Ac2MgHfO6 (R-3) | PBE0 | calculated Eg 7.08 eV
Na6AlF12 (R-3) | HSE | calculated Eg 2.96 eV
PtSc4Se2S (P2/m) | HSE | calculated Eg 0.00 eV
Cd2SnSiAs4 (#82) | HSE06 with spin-orbit coupling | calculated Eg 0.84 eV
Pb2ZrTiO6 (#99) | GW (G0W0 from r²SCAN) | calculated Eg 3.78 eV
Ti2TaMo3 (P2/m) | GGA-PBEsol | calculated Eg 0.00 eV
Ca2SiN2 (#64) | HSE | calculated Eg 0.00 eV
Sr3W2O9 (#166) | HSE | calculated Eg 4.06 eV
alpha-quartz SiO2 | HSE | calculated Eg 7.78 eV; vs expt.: band gap 9.0 eV (quartz, approximate)
chalcopyrite AgAlTe2 | HSE06+D3 | calculated Eg 2.31 eV; vs expt.: band gap 2.27 eV
Y2IrSi (#38), +1% [001] uniaxial strain | HSE | calculated Eg 0.00 eV
CuAu-ordered In0.5Ga0.5P (#115) | r²SCAN | calculated Eg 1.36 eV; vs expt.: In0.5Ga0.5P (phase not stated): band gap 1.83 eV (p-type layer in tandem cell)
GaMo3Te3 (#147) | HSE | calculated Eg 0.23 eV
Sn2HfS3Se3 (P3m1) | rVV10 | calculated Eg 0.58 eV
NaLiTa2Se4 (P-3m1) | HSE | calculated Eg 0.94 eV
BaAu4ZnIn (#119) | HISS | calculated Eg 0.00 eV
Ag2SF (#74) | r²SCAN | calculated Eg 0.00 eV
rock-salt CoO (#225) | PBE0 | calculated Eg 4.27 eV
Na4CoO4 (#2) | HSE | calculated Eg 3.24 eV
Mn3CrP6Te2O24 (#1) | HSE | calculated Eg 2.62 eV
C18H34Ge4S2 (#2) | HSE | calculated Eg 3.18 eV
SrZn2F6 (#162) | HSE | calculated Eg 7.09 eV
K2AgNbO4 (#82) | r²SCAN | calculated Eg 2.46 eV
Sr2Sb2O7 (#74) | GW (G0W0 from r²SCAN) | calculated Eg 4.05 eV; vs expt.: band gap 3.86 eV